First-principles data

Within r2SCAN, hexagonal LaFe2Al3 in P6/mmm is found to have a ratio of absorption cross-section to particle volume for a small sphere suspended in water at wavelengths of 400 to 700 nm of 16 μm²/μm³ and a ratio of absorption cross-section to particle volume for a small sphere suspended in water at wavelengths of 700 to 1350 nm of 5.8 μm²/μm³. cubic ZrRh2Cu in Fm-3m was studied in r2SCAN, where its ratio of absorption cross-section to particle volume for a small sphere suspended in water at wavelengths of 400 to 700 nm equals 12 μm²/μm³ and its ratio of absorption cross-section to particle volume for a small sphere suspended in water at wavelengths of 700 to 1350 nm equals 4.1 μm²/μm³. rhombohedral Y2Rh3Pt in R-3m was studied in r2SCAN, where its ratio of absorption cross-section to particle volume for a small sphere suspended in water at wavelengths of 400 to 700 nm equals 13 μm²/μm³ and its ratio of absorption cross-section to particle volume for a small sphere suspended in water at wavelengths of 700 to 1350 nm equals 3.4 μm²/μm³. Within r2SCAN, tetragonal CaNi2P4 in I4/mmm is found to have a ratio of absorption cross-section to particle volume for a small sphere suspended in water at wavelengths of 400 to 700 nm of 15 μm²/μm³ and a ratio of absorption cross-section to particle volume for a small sphere suspended in water at wavelengths of 700 to 1350 nm of 7.5 μm²/μm³. orthorhombic Ti6C4Bi in Cmcm was studied in r2SCAN, where its ratio of absorption cross-section to particle volume for a small sphere suspended in water at wavelengths of 400 to 700 nm equals 12 μm²/μm³ and its ratio of absorption cross-section to particle volume for a small sphere suspended in water at wavelengths of 700 to 1350 nm equals 5.9 μm²/μm³. Within r2SCAN, tetragonal La2Pt4Ga3Sb in P-4m2 is found to have a ratio of absorption cross-section to particle volume for a small sphere suspended in water at wavelengths of 400 to 700 nm of 23 μm²/μm³ and a ratio of absorption cross-section to particle volume for a small sphere suspended in water at wavelengths of 700 to 1350 nm of 5.6 μm²/μm³. tetragonal LaIr4B4 in P42/n was studied in r2SCAN, where its ratio of absorption cross-section to particle volume for a small sphere suspended in water at wavelengths of 400 to 700 nm equals 11 μm²/μm³ and its ratio of absorption cross-section to particle volume for a small sphere suspended in water at wavelengths of 700 to 1350 nm equals 4.9 μm²/μm³. Within r2SCAN, rhombohedral Zn7Ga12Al in R-3 is found to have a ratio of absorption cross-section to particle volume for a small sphere suspended in water at wavelengths of 400 to 700 nm of 4.5 μm²/μm³ and a ratio of absorption cross-section to particle volume for a small sphere suspended in water at wavelengths of 700 to 1350 nm of 1.3 μm²/μm³. tetragonal Sc2Mg2Cu2AuZn in P-4m2 was studied in r2SCAN, where its ratio of absorption cross-section to particle volume for a small sphere suspended in water at wavelengths of 400 to 700 nm equals 28 μm²/μm³ and its ratio of absorption cross-section to particle volume for a small sphere suspended in water at wavelengths of 700 to 1350 nm equals 4.6 μm²/μm³. hexagonal YNiP in P-6m2 was studied in r2SCAN, where its ratio of absorption cross-section to particle volume for a small sphere suspended in water at wavelengths of 400 to 700 nm equals 21 μm²/μm³ and its ratio of absorption cross-section to particle volume for a small sphere suspended in water at wavelengths of 700 to 1350 nm equals 7.7 μm²/μm³. Sr6Pd5 in Immm was studied in r2SCAN, where its ratio of absorption cross-section to particle volume for a small sphere suspended in water at wavelengths of 400 to 700 nm equals 33 μm²/μm³ and its ratio of absorption cross-section to particle volume for a small sphere suspended in water at wavelengths of 700 to 1350 nm equals 6.3 μm²/μm³. Within r2SCAN, tetragonal Pd15Sn4Te in P4/mmm is found to have a ratio of absorption cross-section to particle volume for a small sphere suspended in water at wavelengths of 400 to 700 nm of 14 μm²/μm³ and a ratio of absorption cross-section to particle volume for a small sphere suspended in water at wavelengths of 700 to 1350 nm of 3.0 μm²/μm³. Within r2SCAN, cubic LaYGa2 in Fm-3m is found to have a ratio of absorption cross-section to particle volume for a small sphere suspended in water at wavelengths of 400 to 700 nm of 14 μm²/μm³ and a ratio of absorption cross-section to particle volume for a small sphere suspended in water at wavelengths of 700 to 1350 nm of 2.9 μm²/μm³. orthorhombic Pb2CdPtO6 in Cmmm was studied in r2SCAN, where its ratio of absorption cross-section to particle volume for a small sphere suspended in water at wavelengths of 400 to 700 nm equals 13 μm²/μm³ and its ratio of absorption cross-section to particle volume for a small sphere suspended in water at wavelengths of 700 to 1350 nm equals 7.5 μm²/μm³. Nb4AlC2As in P-6m2 was studied in r2SCAN, where its ratio of absorption cross-section to particle volume for a small sphere suspended in water at wavelengths of 400 to 700 nm equals 11 μm²/μm³ and its ratio of absorption cross-section to particle volume for a small sphere suspended in water at wavelengths of 700 to 1350 nm equals 5.4 μm²/μm³. Within r2SCAN, monoclinic Pd4Cu5Au2 in C2/m is found to have a ratio of absorption cross-section to particle volume for a small sphere suspended in water at wavelengths of 400 to 700 nm of 20 μm²/μm³ and a ratio of absorption cross-section to particle volume for a small sphere suspended in water at wavelengths of 700 to 1350 nm of 4.7 μm²/μm³.